Calculated properties

Crystal & Space group & Functional & Remark & Result \\
\hline
Cu2CdSiSe4 & Pmn21, #31 & r2SCAN & signs depend on the cell's orientation & ions' part of the Pockels coefficient (r33) 0.51 pm/V; ions' part of the Pockels coefficient (r23) -0.78 pm/V; ions' part of the Pockels coefficient (r42) -0.51 pm/V; ions' part of the Pockels coefficient (r13) -0.43 pm/V; ions' part of the Pockels coefficient (r51) -0.43 pm/V \\
PtSnS & Pca21 & r2SCAN & signs depend on the cell's orientation & ions' part of the Pockels coefficient (r33) -0.16 pm/V; ions' part of the Pockels coefficient (r51) 0.17 pm/V; ions' part of the Pockels coefficient (r42) -0.06 pm/V; ions' part of the Pockels coefficient (r23) -0.57 pm/V; ions' part of the Pockels coefficient (r13) -0.34 pm/V \\
Ag2AlBO4 & I-4, #82 & r2SCAN & signs depend on the cell's orientation & ions' part of the Pockels coefficient (r63) 2.06 pm/V; ions' part of the Pockels coefficient (r41) 0.99 pm/V; ions' part of the Pockels coefficient (r51) -0.14 pm/V; ions' part of the Pockels coefficient (r13) 0.31 pm/V \\
Zr2Ni2AlSb & I-42d & r2SCAN & signs depend on the cell's orientation & ions' part of the Pockels coefficient (r41) 0.21 pm/V; ions' part of the Pockels coefficient (r63) 0.35 pm/V \\
AgZn2GaS4 & I-42m, #121 & r2SCAN & signs depend on the cell's orientation & ions' part of the Pockels coefficient (r41) 0.80 pm/V; ions' part of the Pockels coefficient (r63) 0.74 pm/V \\